Task: estimate the r2SCAN+rVV10 result for a-B₀.₇P₀.₃O₁.₈ (remark: a learned potential made the glass).
Answer: mass density ρ_m 2.24 g cm⁻³

Task: estimate the r2SCAN+U result for BiCrO₃ (space group No. 15).
Answer: rms atomic displacement of bismuth per Cartesian direction at 298 K 0.075 Å, rms atomic displacement of chromium per Cartesian direction at 298 K 0.057 Å and rms atomic displacement of oxygen per Cartesian direction at 298 K 0.085 Å

Task: estimate the HSE06 result for LiTlTe₂ (space group No. 122).
Answer: computed smallest direct gap 1.43 eV, computed E_gap with SO coupling 1.11 eV and computed minimum vertical band gap in the presence of SOC 1.11 eV

Task: estimate the r2SCAN result for Hf₄Fe₃Zn (space group No. 123).
Answer: B_0 138 GPa

Task: estimate the r2SCAN+rVV10 result for MnGeCl₄ (space group No. 12) (remark: doubtful).
Answer: harmonic mean of the directional hole effective masses 1.469 m_0

Q: What does r2SCAN+rVV10 give for Ba₅Nb₄O₁₅(0001) deposited on strontium hydride bromide (001)?
A: The work of separation W_sep is 0.24 J/m^2, the shortest interatomic distance across the interface is 3.36 Å and the potential step due to the interface dipole is -0.22 eV.

Q: What does HSE06 give for the (110) surface of cubic BaF2 (space group Fm-3m) (ending in BaF2 over BaF2, from the bulk band edges)?
A: The conduction band minimum below the vacuum level is -0.66 eV.

Q: What does r2SCAN, corrected for spin-orbit coupling give for orthorhombic CsPbBr₃?
A: The ΔE_f is -1.44 eV/atom.

Q: What does r2SCAN give for ScMnFe₄ (space group No. 216)?
A: The V/N is 14.0 Å³/atom.

Q: What does r2SCAN give for Tl3Cu2ZnF9 (space group P-3m1)?
A: The on-site magnetic moment m_Cu is 0.76 Bohr magnetons.

Q: What does r2SCAN+U give for CaCdUF₈ (space group No. 119)?
A: The on-site magnetic moment m_U is 1.71 Bohr magnetons.

Task: estimate the r2SCAN result for Ge₅Se₄Te (space group No. 139).
Answer: crystallographic density D_x 5.789 g cm⁻³, average nearest-neighbor distance 2.765 Å, unit cell dimension a 4.031 Å, unit cell dimension c 28.47 Å and mean distance d_avg of the 6 nearest atoms from the Ge site 2.850 Å

Task: estimate the r2SCAN+U result for Cs₂TlFeF₆ (space group No. 225).
Answer: avg. spin mag. moment per Fe (own + induced) 5 Bohr magnetons

Q: What does r2SCAN with spin–orbit coupling give for mobile electrons in ErAgSi (space group No. 189) (remark: The undoped crystal's own electrons and holes change the coefficient by 10 μV/K or more up to 10²⁰ per cm³ at 300 K, up to 10²¹ at 600 K and up to 10²¹ at 900 K, and the second set's often at heavier doping and lower temperature too. Those values hang on the overlap, and on giving electrons and holes the same relaxation time. r2SCAN can close a real gap. In the DFT code and without spin-orbit coupling, HSE06 gives these bands no gap)?
A: The thermopower at 900 K for a doping level of 1e+18 cm⁻³ is -7 μV/K, the thermopower at 900 K for a doping level of 1e+19 cm⁻³ is -7 μV/K, the thermopower at 900 K for a doping level of 1e+20 cm⁻³ is -12 μV/K and the thermopower at 900 K for a doping level of 1e+21 cm⁻³ is -34 μV/K.

Task: estimate the r2SCAN+rVV10 result for PtAsS₄ (space group No. 12) (at 600 kelvin).
Answer: median mean free path (MFP) of heat-conducting phonons 13 nm, median speed of heat-carrying phonons 2.8 km/s and κ-weighted median phonon relaxation time 4.3 ps

Q: What does r2SCAN+rVV10 give for a self-trapped hole in CaAg2SiSe4 (space group I222) (remark: no self-trapped carrier was found)?
A: The E_trap is 0.00 eV.

Task: estimate the r2SCAN result for Nb₁₄VW (space group No. 123) (remark: metallic, and in good metals electrons carry most of the heat).
Answer: B/G 4.74, longitudinal wave velocity 5.02 km/s, v_t 2.04 km/s, average sound velocity 2.30 km/s, Debye temperature (Θ_D) 263 K and minimum lattice thermal conductivity 0.75 W m⁻¹ K⁻¹

Task: estimate the HSE06 result for Ba₂BeN₂ (space group No. 139).
Answer: computed direct gap E_g,dir 1.736 eV

In experiments on Au0.5Pt0.5 (alloy), the band gap is 0 eV (metallic, no gap).
Q: What does r2SCAN give for PtAu (space group No. 166)?
A: The computed E_gap with SO coupling is 0.00 eV.

Task: estimate the MACE-MPA-0 (machine-learned potential) result for CuIn₂AlO₅ (space group No. 156) (remark: doubtful: it includes the strain energy of another functional's geometry).
Answer: ΔE_f -1.51 eV/atom

Task: estimate the HSE06 result for Pt₇Te (space group No. 225) (remark: doubtful: it includes the strain energy of another functional's geometry).
Answer: ΔE_f 0.00 eV/atom

Q: What does r2SCAN give for Zr2PdCu3In2 (space group P-4m2)?
A: The highest phonon energy ħω_max is 27 meV.

Q: What does r2SCAN give for PdPtGe (space group No. 186) (-2.4% (0001) biaxial strain)?
A: The V/N is 15.9 Å³/atom.

Q: What does r2SCAN+rVV10 give for InNbRuS₅ (space group No. 82)?
A: The ΔE_f is -0.80 eV/atom.

Task: estimate the r2SCAN result for LiSrMgSn₂ (space group No. 119).
Answer: unsigned quadrupole coupling constant (QCC) of Sr 16.8 MHz, highest NQR transition frequency for Sr 2.80 MHz, magnesium electric field gradient (V_zz) -0.70 ×10²¹ V/m², Mg-site field-gradient asymmetry parameter 0.00, unsigned quadrupole coupling constant (QCC) of Mg 3.35 MHz and highest NQR transition frequency for Mg 1.01 MHz

Q: What does HSE06+D3 give for TlAu₂GaS₄ (space group No. 82)?
A: The V/N is 22.3 Å³/atom.

Q: What does PET-MAD-S 1.6 (machine-learned potential) give for Ra₂GeO₄ (space group No. 139)?
A: The elastic tensor component C44 is 35.14 GPa, the Hill-averaged Poisson ratio is 0.255, the longitudinal wave velocity of the polycrystalline aggregate is 4.081 km/s, the v_t (polycrystal) is 2.341 km/s and the θ_D^el is 307.0 K.

Task: estimate the r2SCAN result for Fe₅Ni₂ (space group No. 139).
Answer: V/N 11.5 Å³/atom

Task: estimate the PET-OMat-S (machine-learned potential) result for Sr₂IrRhIn₄ (space group No. 38).
Answer: G_VRH 20.47 GPa, Hill Young's modulus E_H 53.71 GPa, Hill-averaged Poisson ratio 0.312, longitudinal wave velocity of the polycrystalline aggregate 3.102 km/s, v_t (polycrystal) 1.622 km/s and θ_D^el 185.3 K

Task: estimate the r2SCAN+rVV10 result for Zn2InCrS5 (space group P3m1).
Answer: computed smallest direct gap 1.41 eV

Q: What does HSE06 give for a nitrogen interstitial defect (Nᵢ) in a-O-Zr-Si (16.7 at.% Zr and 16.7 at.% Si, balance O) (remark: this method missed its lab check; a learned potential made the glass)?
A: The standard deviation of the site distribution of vertical levels for the -3 to -2 transition, referenced to the valence band top is 0.35 eV.

Task: estimate the r2SCAN result for CaLaNi₄In₂ (space group No. 25).
Answer: nearest-neighbour Ni–Ni distance 2.50 Å, minimum nickel–indium bond distance d_min 2.61 Å, minimum lanthanum–nickel bond distance d_min 2.63 Å and minimum calcium–nickel bond distance d_min 2.73 Å